DFT results

| crystal | space group | functional | theoretical dE_g^dir/d ln V [eV] | K [GPa] |
|---|---|---|---|---|
| GaLiNiZr | F$\bar{4}$3m | r²SCAN | -1.23 | 124 |